First-principles data

DFT-PBEsol predicts that SrIr2As2 [I4/mmm] has a volume of the conventional unit cell of 196.3 Å³ and a number of atoms in the cell of 10.